DFT results

Crystal	Symmetry	System	Functional	Acceptor CTL w.r.t. VBM [eV]	Distance of the deepest charge transition level from the closer band edge [eV]
3C-SiC	F-43m	Ga on Si's site	r2SCAN, against HSE06's band edges	0.27	0.27
Mg2CdZn7Te2O16	C2221	Li substitutional on Zn	r2SCAN, against HSE06's band edges	1.06	1.06
ZnBe2Te3	Cmc21	Sb substitutional on Te	r2SCAN+rVV10, against HSE06's band edges	0.46	0.46